Computed values

GGA-PBEsol gives MoNbNi [Ima2, #46] a lowest zone-centre optic mode frequency (negative when imaginary) of 102.8 cm^-1, an electron-phonon coupling constant λ of 0.652 and an electron mean free path at 300 K of 2.193 nm.
GGA-PBEsol predicts that HfCuCd [P4/nmm, #129] has a lowest zone-centre optic mode frequency (negative when imaginary) of 58.57 cm^-1.
SevenNet-l3i5 (machine-learned potential) predicts that Ta2WNbP4 [P-6m2, #187] has a lowest zone-centre optic mode frequency (negative when imaginary) of 90.37 cm^-1.
GGA-PBEsol gives diamond (C) ((110) biaxial strain, ε = -1.2%) a lowest zone-centre optic mode frequency (negative when imaginary) of 1319 cm^-1, a lattice thermal conductivity at 300 K, averaged over x, y and z of 2634 W/(m·K) and an average lattice thermal conductivity of the isotopically pure crystal at 300 K of 3590 W/(m·K). Measurements on unstrained C (diamond, Fd-3m) find a thermal conductivity of 2000 W/(m K).